{"formula": "Cu3Au3Nb2Se8", "sg": "R3m", "xc": "r2SCAN meta-GGA", "volume per atom [Å³/atom]": 25}